Simulation summary

Within DFT-LDA, Mg3BeGe4P8 (space group #5) is found to have a conventional cell volume of 651.5 Å³ and a number of formula units Z of 2. Within MACE-MPA-0 (machine-learned potential), Mn3Co2Ni7 (space group #10) is found to have a conventional cell volume of 137.1 Å³, a number of formula units Z of 1 and a volume per atom of 11.43 Å³. LaCoH6 (space group #166) was studied in SevenNet-l3i5 (machine-learned potential), where its conventional cell volume (hexagonal axes) equals 200.0 Å³ and its number of formula units Z equals 3. Within DFT (r2SCAN), Ag5Au4Ga (space group P-1) is found to have a conventional cell volume (10 atoms) of 172.3 Å³ and a volume per atom of 17.23 Å³. CaSn(CO3)2 (space group P-1) was studied in DFT (r2SCAN), where its conventional cell volume (Z = 4) equals 523.2 Å³. NaBi (space group #123) was studied in DFT (r2SCAN), where its conventional cell volume equals 56.51 Å³ and its number of atoms in the cell equals 2. Within GFN1-xTB (tight binding), Ga3PAs2 (space group #156) is found to have a conventional cell volume of 140.9 Å³ and a number of atoms in the cell of 6. AgInTeSe (space group #24) was studied in SevenNet-0 (machine-learned potential), where its conventional cell volume equals 513.9 Å³, its number of atoms in the cell equals 16 and its volume per atom equals 32.12 Å³. double perovskite La2MgZrO6 was studied in DFT (r2SCAN), where its conventional cell volume equals 265.2 Å³, its number of atoms in the cell equals 20 and its volume per atom equals 13.26 Å³. InBN2 (space group #115) was studied in DFT (PBE), where its conventional cell volume (Z = 1) equals 40.75 Å³ and its volume per atom equals 10.19 Å³. Cu2NI (space group #119) was studied in PET-MAD-S 1.6 (machine-learned potential), where its conventional cell volume equals 158.6 Å³ and its number of formula units Z equals 2. Lu5Sn3 (space group #193) was studied in PET-MAD (a learned potential that was trained on r²SCAN), at its own relaxed structure and not DFT's, where its conventional cell volume (Z = 2) equals 413.1 Å³. zirconium monogermanide (ZrGe) (space group #63) was studied in PET-OMat-S (machine-learned potential), where its conventional cell volume equals 172.6 Å³ and its number of atoms in the cell equals 8. Within DFT (r2SCAN), K2MnCl2F4 (space group I4/mmm) is found to have a conventional cell volume of 380.0 Å³ and a number of formula units Z of 2. Within HSE03, Au5Ag (space group #10) is found to have a conventional cell volume of 105.6 Å³ and a number of atoms in the cell of 6. CaMgTl2Cl6 (space group #148) was studied in DFT (PBEsol), where its conventional cell volume (hexagonal axes, 30 atoms) equals 789.2 Å³ and its volume per atom equals 26.31 Å³. CaReH9 (space group P63/mmc) was studied in DFT (PBEsol), where its conventional cell volume (22 atoms) equals 174.4 Å³. TiSnS4 (space group #10) was studied in PBE+D3(BJ), where its conventional cell volume equals 122.4 Å³ and its number of formula units Z equals 1. Within SevenNet-0 (machine-learned potential), Al6P4AsSb (space group #8) is found to have a conventional cell volume (24 atoms) of 537.4 Å³. Within SevenNet-0 (machine-learned potential), Sr4Pd4Au4As4BiSb3 (space group I4mm) is found to have a conventional cell volume (Z = 2) of 960.1 Å³. Ti3N (space group #167) was studied in hybrid DFT (HSE06), where its conventional cell volume (hexagonal axes, 24 atoms) equals 325.5 Å³. Within PET-OMat-S (machine-learned potential), ordered Zr0.25Ti0.75Si (space group #47) is found to have a conventional cell volume (8 atoms) of 124.3 Å³. Within r²SCAN+D3(BJ), TiSn3SSe7 (space group P3m1) is found to have a conventional cell volume of 298.2 Å³ and a number of atoms in the cell of 12. Ca2MgIr2 (space group C2/c) was studied in DFT (r2SCAN), where its conventional cell volume (Z = 4) equals 434.4 Å³.